Calculated properties

## BiSI (C2/m)
r2SCAN+D3 results
unit cell volume: 378.8 Å³
number of formula units Z: 4

## Y5AgIn4 (P4/mmm)
DFT-PBEsol results
unit cell volume (Z = 1): 249.7 Å³

## MnNi4Co5 (P3m1)
MEAM (force field) results
unit cell volume: 111.2 Å³
number of formula units Z: 1

## ScBi2SbS6 (R3m)
PET-OMAD-S+D3(BJ) (machine-learned potential) results
unit cell volume (hexagonal axes, 30 atoms): 674.4 Å³

## In2GaAl2Sb5 (I-4m2)
DFT-PBEsol results
unit cell volume: 624.4 Å³
number of formula units Z: 2
volume per atom: 31.22 Å³

## Mg2ZnO3 (Immm)
DFT-PBEsol results
unit cell volume (Z = 2): 113.7 Å³
volume per atom: 9.471 Å³

## tetragonal Mn2NiGa (I-4m2)
DFT (r2SCAN) results
unit cell volume (8 atoms): 102.5 Å³

## LuTiB2O6 (R-3)
DFT-PBE results
unit cell volume (hexagonal axes): 313.4 Å³
number of formula units Z: 3
volume per atom: 10.45 Å³

## Cu3Si (P4/mmm)
hybrid DFT (HSE06) results
unit cell volume: 47.93 Å³
number of atoms in the cell: 4

## CaSn2S3 (P-3m1)
DFT-PBEsol results
unit cell volume: 141.9 Å³
number of atoms in the cell: 6

## Ta5Al4 (P6_3/mcm)
DFT (r2SCAN) results
unit cell volume (Z = 2): 300.1 Å³

## AgPtAuO4 (P2/m)
DFT (r2SCAN) results
unit cell volume: 112.7 Å³
number of formula units Z: 1

## ScMnFe4 (F-43m)
hybrid DFT (HSE06) results
unit cell volume: 365.5 Å³
number of atoms in the cell: 24

## V2Pt3 (Immm)
DFT (r2SCAN) results
unit cell volume: 143.3 Å³
number of formula units Z: 2

## BaSrAl4O8 (P-31m)
r2SCAN+D3(BJ)-ATM results
unit cell volume: 188.5 Å³
number of formula units Z: 1

## MgBe2O3 (P3m1)
DFT (r2SCAN) results
unit cell volume: 50.82 Å³
number of formula units Z: 1
volume per atom: 8.470 Å³

## Ga5Al3Sb4As4 (Amm2)
DFT (r2SCAN) results
unit cell volume: 827.3 Å³
number of formula units Z: 2
volume per atom: 25.85 Å³

## Mg3Cd2O5 (Immm)
DFT-PBEsol results
unit cell volume: 218.1 Å³
number of formula units Z: 2

## Nb3TiRh2 (P4mm)
r2SCAN+SOC results
unit cell volume: 98.29 Å³
number of formula units Z: 1
volume per atom: 16.38 Å³

## CaInAsS (R3m)
DFT-PBEsol results
unit cell volume (hexagonal axes): 354.9 Å³
number of formula units Z: 3
volume per atom: 29.58 Å³

## ScNi2 (Fd-3m)
DFT-PBEsol results
unit cell volume (Z = 8): 316.1 Å³

## Ca2MoRuO6 (C2/m)
DFT (r2SCAN) results
unit cell volume (Z = 2): 223.9 Å³

## CsNb3O6 (R-3)
r2SCAN+rVV10 results
unit cell volume (hexagonal axes): 1015 Å³
number of formula units Z: 6

## AlIn2GaAs4 (P-42m)
DFT-PBEsol results
unit cell volume: 202.9 Å³
number of formula units Z: 1